DFT results

* YCo<sub>2</sub>AlC (Cmcm): r2SCAN yttrium electric field gradient (V<sub>zz</sub>) -2.67 ×10²¹ V/m², Y-site field-gradient asymmetry parameter 0.13, cobalt electric field gradient (V<sub>zz</sub>) 4.89 ×10²¹ V/m², Co-site field-gradient asymmetry parameter 0.79, magnitude of e²qQ/h at the Co site 49.7 MHz, highest zero-field quadrupole resonance frequency of the Co nuclei 9.93 MHz
* LuScS<sub>2</sub>Br<sub>2</sub> (Pmm2): r2SCAN+rVV10 lutetium electric field gradient (V<sub>zz</sub>) -0.53 ×10²¹ V/m², Lu-site field-gradient asymmetry parameter 0.75, magnitude of e²qQ/h at the Lu site 44.5 MHz, highest zero-field quadrupole resonance frequency of the Lu nuclei 8.96 MHz, scandium electric field gradient (V<sub>zz</sub>) -0.76 ×10²¹ V/m², Sc-site field-gradient asymmetry parameter 0.71
* Ir<sub>5</sub>ZnAl<sub>4</sub> (P4/mmm): r2SCAN zinc electric field gradient (V<sub>zz</sub>) 0.37 ×10²¹ V/m², Zn-site field-gradient asymmetry parameter 0.00, magnitude of e²qQ/h at the Zn site 1.08 MHz, highest zero-field quadrupole resonance frequency of the Zn nuclei 0.323 MHz
* K2Tl3GaBr6 (C2/m): r2SCAN+rVV10 potassium electric field gradient (V<sub>zz</sub>) 0.22 ×10²¹ V/m², K-site field-gradient asymmetry parameter 0.47, magnitude of e²qQ/h at the K site 0.316 MHz, highest zero-field quadrupole resonance frequency of the K nuclei 0.164 MHz, gallium electric field gradient (V<sub>zz</sub>) -0.61 ×10²¹ V/m², Ga-site field-gradient asymmetry parameter 0.43
* CaSnAs (P4/nmm): r2SCAN+rVV10 calcium electric field gradient (V<sub>zz</sub>) 3.72 ×10²¹ V/m², Ca-site field-gradient asymmetry parameter 0.00, magnitude of e²qQ/h at the Ca site 3.67 MHz, highest zero-field quadrupole resonance frequency of the Ca nuclei 0.786 MHz, tin electric field gradient (V<sub>zz</sub>) -13.1 ×10²¹ V/m², Sn-site field-gradient asymmetry parameter 0.00
* FrMgSbTe<sub>3</sub> (P2<sub>1</sub>/m): r2SCAN+rVV10 francium electric field gradient (V<sub>zz</sub>) -10.9 ×10²¹ V/m², Fr-site field-gradient asymmetry parameter 0.68, magnesium electric field gradient (V<sub>zz</sub>) 0.37 ×10²¹ V/m², Mg-site field-gradient asymmetry parameter 0.91, magnitude of e²qQ/h at the Mg site 1.79 MHz, highest zero-field quadrupole resonance frequency of the Mg nuclei 0.480 MHz
* CaHf<sub>4</sub>S<sub>8</sub> (R-3m): r2SCAN calcium electric field gradient (V<sub>zz</sub>) -0.80 ×10²¹ V/m², Ca-site field-gradient asymmetry parameter 0.00, magnitude of e²qQ/h at the Ca site 0.793 MHz, highest zero-field quadrupole resonance frequency of the Ca nuclei 0.170 MHz
* LaIrPtGa<sub>5</sub> (Imm2): r2SCAN lanthanum electric field gradient (V<sub>zz</sub>) 14.9 ×10²¹ V/m², La-site field-gradient asymmetry parameter 0.21, magnitude of e²qQ/h at the La site 74.4 MHz, highest zero-field quadrupole resonance frequency of the La nuclei 15.9 MHz
* RbKSiTe2Se (C2/m): r2SCAN+rVV10 rubidium electric field gradient (V<sub>zz</sub>) -2.78 ×10²¹ V/m², Rb-site field-gradient asymmetry parameter 0.52, magnitude of e²qQ/h at the Rb site 8.98 MHz, highest zero-field quadrupole resonance frequency of the Rb nuclei 4.69 MHz, potassium electric field gradient (V<sub>zz</sub>) 0.77 ×10²¹ V/m², K-site field-gradient asymmetry parameter 0.78
* Sr<sub>2</sub>MgP<sub>2</sub> (Cmc2<sub>1</sub>): r2SCAN+rVV10 magnesium electric field gradient (V<sub>zz</sub>) -0.92 ×10²¹ V/m², Mg-site field-gradient asymmetry parameter 0.85, magnitude of e²qQ/h at the Mg site 4.44 MHz, highest zero-field quadrupole resonance frequency of the Mg nuclei 1.20 MHz
* ZnRe<sub>2</sub>O<sub>8</sub> (P-3m1): r2SCAN+rVV10 zinc electric field gradient (V<sub>zz</sub>) -0.026 ×10²¹ V/m², Zn-site field-gradient asymmetry parameter 0.00, magnitude of e²qQ/h at the Zn site 0.077 MHz, highest zero-field quadrupole resonance frequency of the Zn nuclei 0.023 MHz, rhenium electric field gradient (V<sub>zz</sub>) 1.73 ×10²¹ V/m², Re-site field-gradient asymmetry parameter 0.00
* AuRhF<sub>6</sub> (R-3): r2SCAN rhodium electric field gradient (V<sub>zz</sub>) -4.28 ×10²¹ V/m², Rh-site field-gradient asymmetry parameter 0.00, fluorine electric field gradient (V<sub>zz</sub>) 17.8 ×10²¹ V/m², F-site field-gradient asymmetry parameter 0.62
* SrLaRh2O6 (Pmn21): r2SCAN strontium electric field gradient (V<sub>zz</sub>) -4.72 ×10²¹ V/m², Sr-site field-gradient asymmetry parameter 0.67, magnitude of e²qQ/h at the Sr site 34.8 MHz, highest zero-field quadrupole resonance frequency of the Sr nuclei 5.59 MHz, lanthanum electric field gradient (V<sub>zz</sub>) -10.8 ×10²¹ V/m², La-site field-gradient asymmetry parameter 0.57
* Hg4InBr (P-1): r2SCAN indium electric field gradient (V<sub>zz</sub>) 6.46 ×10²¹ V/m², In-site field-gradient asymmetry parameter 0.48, magnitude of e²qQ/h at the In site 121 MHz, highest zero-field quadrupole resonance frequency of the In nuclei 19.7 MHz, bromine electric field gradient (V<sub>zz</sub>) 7.35 ×10²¹ V/m², Br-site field-gradient asymmetry parameter 0.06
* Ir<sub>6</sub>Zn<sub>5</sub>Sn (Immm): r2SCAN tin electric field gradient (V<sub>zz</sub>) 0.51 ×10²¹ V/m², Sn-site field-gradient asymmetry parameter 0.44
* KNaMnO<sub>2</sub> (Cccm): r2SCAN+U sodium electric field gradient (V<sub>zz</sub>) -1.85 ×10²¹ V/m², Na-site field-gradient asymmetry parameter 0.81, magnitude of e²qQ/h at the Na site 4.65 MHz, highest zero-field quadrupole resonance frequency of the Na nuclei 2.57 MHz, manganese electric field gradient (V<sub>zz</sub>) 4.16 ×10²¹ V/m², Mn-site field-gradient asymmetry parameter 0.36
* Ag<sub>2</sub>Mg<sub>3</sub>I<sub>8</sub> (C2/m): r2SCAN+rVV10 silver electric field gradient (V<sub>zz</sub>) 13.3 ×10²¹ V/m², Ag-site field-gradient asymmetry parameter 0.07
* Cu<sub>2</sub>CoSn<sub>3</sub>S<sub>8</sub> (R-3m): r2SCAN copper electric field gradient (V<sub>zz</sub>) 0.65 ×10²¹ V/m², Cu-site field-gradient asymmetry parameter 0.00, magnitude of e²qQ/h at the Cu site 3.46 MHz, highest zero-field quadrupole resonance frequency of the Cu nuclei 1.73 MHz, cobalt electric field gradient (V<sub>zz</sub>) -0.67 ×10²¹ V/m², Co-site field-gradient asymmetry parameter 0.00
* Ta<sub>4</sub>Nb<sub>5</sub>Rh<sub>2</sub> (C2/m): r2SCAN rhodium electric field gradient (V<sub>zz</sub>) -6.92 ×10²¹ V/m², Rh-site field-gradient asymmetry parameter 0.68
* Cu<sub>2</sub>Cr<sub>3</sub>SbS<sub>8</sub> (R-3m): r2SCAN copper electric field gradient (V<sub>zz</sub>) 0.24 ×10²¹ V/m², Cu-site field-gradient asymmetry parameter 0.00, magnitude of e²qQ/h at the Cu site 1.27 MHz, highest zero-field quadrupole resonance frequency of the Cu nuclei 0.635 MHz, chromium electric field gradient (V<sub>zz</sub>) -2.06 ×10²¹ V/m², Cr-site field-gradient asymmetry parameter 0.10
* Pb<sub>4</sub>LaSb<sub>3</sub>O<sub>13</sub> (R3m): r2SCAN lanthanum electric field gradient (V<sub>zz</sub>) 15.5 ×10²¹ V/m², La-site field-gradient asymmetry parameter 0.00, magnitude of e²qQ/h at the La site 77.1 MHz, highest zero-field quadrupole resonance frequency of the La nuclei 16.5 MHz, antimony electric field gradient (V<sub>zz</sub>) -11.6 ×10²¹ V/m², Sb-site field-gradient asymmetry parameter 0.14
* YBi(PO4)2 (I-4m2): r2SCAN yttrium electric field gradient (V<sub>zz</sub>) -5.05 ×10²¹ V/m², Y-site field-gradient asymmetry parameter 0.00, bismuth electric field gradient (V<sub>zz</sub>) -12.2 ×10²¹ V/m², Bi-site field-gradient asymmetry parameter 0.00, magnitude of e²qQ/h at the Bi site 125 MHz, highest zero-field quadrupole resonance frequency of the Bi nuclei 20.8 MHz
* CsTl2InF6 (R-3m): r2SCAN cesium electric field gradient (V<sub>zz</sub>) -16.1 ×10²¹ V/m², Cs-site field-gradient asymmetry parameter 0.00, magnitude of e²qQ/h at the Cs site 1.34 MHz, highest zero-field quadrupole resonance frequency of the Cs nuclei 0.286 MHz, thallium electric field gradient (V<sub>zz</sub>) -6.48 ×10²¹ V/m², Tl-site field-gradient asymmetry parameter 0.00
* CH<sub>7</sub>ClCuN<sub>2</sub>O<sub>6</sub> (Pnma): r2SCAN+U+rVV10 nitrogen electric field gradient (V<sub>zz</sub>) -4.47 ×10²¹ V/m², N-site field-gradient asymmetry parameter 0.05, magnitude of e²qQ/h at the N site 2.21 MHz, highest zero-field quadrupole resonance frequency of the N nuclei 1.68 MHz, chlorine electric field gradient (V<sub>zz</sub>) 0.44 ×10²¹ V/m², Cl-site field-gradient asymmetry parameter 0.96
* Mg6IrZn (I4/mmm): r2SCAN zinc electric field gradient (V<sub>zz</sub>) 3.08 ×10²¹ V/m², Zn-site field-gradient asymmetry parameter 0.00, magnitude of e²qQ/h at the Zn site 9.09 MHz, highest zero-field quadrupole resonance frequency of the Zn nuclei 2.73 MHz
* BiCu<sub>2</sub>RuO<sub>6</sub> (C2/c): r2SCAN+U bismuth electric field gradient (V<sub>zz</sub>) -57.1 ×10²¹ V/m², Bi-site field-gradient asymmetry parameter 0.72, magnitude of e²qQ/h at the Bi site 583 MHz, highest zero-field quadrupole resonance frequency of the Bi nuclei 93.0 MHz, copper electric field gradient (V<sub>zz</sub>) -14.3 ×10²¹ V/m², Cu-site field-gradient asymmetry parameter 0.48
* Pd<sub>5</sub>Ge (C2/m): r2SCAN germanium electric field gradient (V<sub>zz</sub>) 3.89 ×10²¹ V/m², Ge-site field-gradient asymmetry parameter 0.67, magnitude of e²qQ/h at the Ge site 18.4 MHz, highest zero-field quadrupole resonance frequency of the Ge nuclei 2.96 MHz
* Y<sub>4</sub>AlSi<sub>4</sub> (C2/m): r2SCAN aluminum electric field gradient (V<sub>zz</sub>) -1.90 ×10²¹ V/m², Al-site field-gradient asymmetry parameter 0.12, magnitude of e²qQ/h at the Al site 6.73 MHz, highest zero-field quadrupole resonance frequency of the Al nuclei 2.01 MHz
* MgFeGe2 (Cmcm): r2SCAN germanium electric field gradient (V<sub>zz</sub>) 11.2 ×10²¹ V/m², Ge-site field-gradient asymmetry parameter 0.77, magnitude of e²qQ/h at the Ge site 53.3 MHz, highest zero-field quadrupole resonance frequency of the Ge nuclei 8.44 MHz